[PBEsol] Pd6Pt in C2/m: unit-cell volume (14 atoms) = 204.3 Å³, volume per atom = 14.60 Å³
[r²SCAN+rVV10] triclinic ZrC5H5Br3 in P-1, triclinic: unit-cell volume = 406.0 Å³, number of atoms in the cell = 28
[SevenNet-l3i5 (machine-learned potential)] cubic TiH2: unit-cell volume = 86.64 Å³, number of atoms in the cell = 12
[CHGNet 0.3.0 (machine-learned potential)] Sc3In2N5 in R-3m: unit-cell volume (hexagonal axes) = 362.2 Å³, number of formula units Z = 3
[MACE-MPA-0 (machine-learned potential)] orthorhombic PtPd2Co3Si3 in Amm2, orthorhombic: unit-cell volume (Z = 2) = 227.0 Å³
[r²SCAN] tetragonal Co4Cu3 in I4/mmm, tetragonal: unit-cell volume = 156.5 Å³, number of formula units Z = 2
[r²SCAN+D3(BJ)] monoclinic Y6S3Te5Se in Cm, monoclinic: unit-cell volume (30 atoms) = 915.8 Å³
[r²SCAN] cubic NbAl3 in Pm-3m, cubic: unit-cell volume (Z = 1) = 62.75 Å³
[PBE+D3(BJ)] monoclinic PdNb2S6 in C2/m, monoclinic: unit-cell volume (Z = 2) = 331.9 Å³, volume per atom = 18.44 Å³
[r²SCAN] tetragonal Li3AgSr4As4 in I-42m, tetragonal: unit-cell volume = 569.9 Å³, number of atoms in the cell = 24, volume per atom = 23.75 Å³
[r²SCAN] rhombohedral ordered Ba0.2Sr0.8H2 in R-3m, rhombohedral: unit-cell volume (hexagonal axes, 45 atoms) = 792.0 Å³
[PET-OMat-S (machine-learned potential)] hexagonal ZrCo3Si2 in P6/mmm, hexagonal: unit-cell volume = 77.25 Å³, number of atoms in the cell = 6, volume per atom = 12.87 Å³